DFT results

| compound | symmetry | theory | result |
|---|---|---|---|
| TaVSe5 | Pm | PET-OMAD-S (machine-learned potential) | volume of the conventional unit cell 196.3 Å³; number of atoms in the cell 7 |
| potassium iron oxide K2FeO3 | Cmcm, No. 63 | PBEsol | volume of the conventional unit cell 424.4 Å³; number of atoms in the cell 24 |
| Sc-Cu-Ag-Al compound Sc8CuAg3Al4 | Pm-3m, No. 221 | SevenNet-l3i5 (machine-learned potential) | volume of the conventional unit cell (16 atoms) 319.4 Å³ |
| TeCl4 | C2/c | BEEF-vdW | volume of the conventional unit cell (80 atoms) 2666 Å³ |
| iron antimonide FeSb | P6_3/mmc, No. 194 | PBEsol | volume of the conventional unit cell (4 atoms) 66.84 Å³; volume per atom 16.71 Å³ |
| SC16 GaAs | Pa-3 | PET-MAD-S 1.6 (machine-learned potential) | volume of the conventional unit cell 338.1 Å³; number of atoms in the cell 16 |
| Zn2Sn2AsBiSb2 | C2 | r2SCAN | volume of the conventional unit cell (Z = 2) 489.4 Å³ |
| francium hafnium fluoride Fr2HfF6 | P-3m1, No. 164 | HSE06 | volume of the conventional unit cell 192.4 Å³; number of atoms in the cell 9 |
| lanthanum chloride LaCl3 | Fm-3m, No. 225 | PBE | volume of the conventional unit cell (16 atoms) 367.6 Å³; volume per atom 22.98 Å³ |
| HgBr3 | C2 | PET-OMat-S (machine-learned potential) | volume of the conventional unit cell 704.2 Å³; number of atoms in the cell 16 |
| AuInTe2 | P3m1 | MACE-MPA-0 (machine-learned potential) | volume of the conventional unit cell 143.8 Å³; number of atoms in the cell 4; volume per atom 35.95 Å³ |
| tungsten titanium oxide WTiO4 | Cmmm, No. 65 | r2SCAN | volume of the conventional unit cell 129.5 Å³; number of formula units Z 2 |
| Ni-Cu-Al compound NiCuAl2 | P-6m2, No. 187 | r2SCAN+rVV10 | volume of the conventional unit cell 50.53 Å³; number of formula units Z 1 |
| holmium osmium telluride Ho4OsTe | Pnma, No. 62 | r2SCAN+rVV10 | volume of the conventional unit cell (Z = 4) 610.6 Å³ |
| Sn2Si3Ge5 | R3m, No. 160 | r2SCAN | volume of the conventional unit cell (hexagonal axes) 724.6 Å³; number of formula units Z 3 |
| W-Rh-Co compound W2Rh3Co3 | Amm2, No. 38 | PET-OMat-S (machine-learned potential) | volume of the conventional unit cell (16 atoms) 209.8 Å³; volume per atom 13.11 Å³ |
| antifluorite Mg2Ge | Fm-3m, No. 225 | vdW-DF-cx | volume of the conventional unit cell 259.7 Å³; number of formula units Z 4 |
| Cs2TaNbO6 | P4/mmm | MACE-MPA-0 (machine-learned potential) | volume of the conventional unit cell 144.4 Å³; number of atoms in the cell 10 |
| 2H-AlCuO2 | - | HSE06 | volume of the conventional unit cell 79.68 Å³; number of atoms in the cell 8; volume per atom 9.960 Å³ |
| LiBC5 | Amm2, No. 38 | PBE | volume of the conventional unit cell 130.3 Å³; number of atoms in the cell 14; volume per atom 9.306 Å³ |
| Ag2SiTe3 | Cmc2_1, No. 36 | LDA | volume of the conventional unit cell (24 atoms) 696.5 Å³; volume per atom 29.02 Å³ |
| InPO3 | P2_1, No. 4 | vdW-DF3-opt2 | volume of the conventional unit cell (10 atoms) 158.0 Å³ |
| LaYV2O8 | I-4 | HSE06 | volume of the conventional unit cell (24 atoms) 301.4 Å³ |
| ZnSrOTe | Cmcm, No. 63 | SevenNet-l3i5 (machine-learned potential) | volume of the conventional unit cell 359.3 Å³; number of formula units Z 4 |
| V-Mo-W compound V6MoW3 | Amm2, No. 38 | HSEsol | volume of the conventional unit cell 274.1 Å³; number of formula units Z 2 |
| SrAgIn | P-62m | HSE06 | volume of the conventional unit cell (Z = 3) 250.2 Å³ |
| AuHfTiO5 | P21/c | r2SCAN+U | volume of the conventional unit cell (Z = 8) 820.5 Å³ |
| rubidium silver vanadium sulfide Rb2AgVS4 | Fddd, No. 70 | LDA | volume of the conventional unit cell 1623 Å³; number of atoms in the cell 64 |
| ordered Sn0.25Si0.75 | Cm, No. 8 | HSE06 | volume of the conventional unit cell (8 atoms) 187.5 Å³ |
| zinc cobalt sulfide ZnCo4S5 | R3m, No. 160 | r2SCAN+rVV10 | volume of the conventional unit cell (hexagonal axes) 543.0 Å³; number of formula units Z 3 |
| Zn4Mg2S5Te | P3, No. 143 | HSE06 | volume of the conventional unit cell 266.7 Å³; number of atoms in the cell 12 |
| V-Al-Sn compound V4AlSn | Cmmm, No. 65 | LDA | volume of the conventional unit cell 170.4 Å³; number of formula units Z 2 |